Calculated properties

Formula & Symmetry & Case & Theory & Remark & Sommerfeld parameter γ [mJ/(mol K²)] \\
\hline
Ta4V3 & P6/mmm, hexagonal & - & PBEsol+DMFT & - & 21.294 \\
VGe2 & I4/mmm, tetragonal & - & PBEsol+DMFT & - & 3.648 \\
Fe3CoAl4 & P4/mmm, tetragonal & at 8 GPa & PBEsol+DMFT & - & 32.712 \\
MoRhCoCu & F-43m, cubic & - & PBEsol+DMFT & not the ground state & 21.148 \\
V2HfWS8 & Pmm2, orthorhombic & - & PBEsol+DMFT & - & 38.78 \\
PdCuO2 & R-3m & - & PBEsol+DMFT & - & 17.392 \\
NiIn2 & Fm-3m, cubic & - & PBEsol+DMFT & - & 3.489 \\
TaNb2Si3Ge3 & C2, monoclinic & - & PBEsol+DMFT & - & 9.774 \\
Cd2InVAs4 & I-4, tetragonal & biaxially strained by +1.5% in the (001) plane, cell otherwise fixed & PBEsol+DMFT & - & 1.512 \\
CoPt3Ni2 & C2/m, monoclinic & (100) surface plane, 12.9-Å-thick slab & PBEsol+DMFT & - & 111.24 \\
Ti3Cu2Zn & P4/mmm, tetragonal & keeping the Sc3Cu2Zn lattice & PBEsol+DMFT & - & 67.56 \\
Ti3GaO & Cmcm, orthorhombic & - & PBEsol+DMFT & - & 11.185 \\
NbSn2 & I4/mmm, tetragonal & - & PBEsol+DMFT & - & 3.030 \\
BaRu2SiP & I4mm, tetragonal & - & PBEsol+DMFT & - & 5.180 \\
Ru3Al2B2 & Cmmm, orthorhombic & (100) surface plane, 7.6-Å-thick slab & PBEsol+DMFT & - & 11.067 \\
Ni5Si & Cmmm, orthorhombic & (010) surface plane, 10.2-Å-thick slab & PBEsol+DMFT & - & 45.036 \\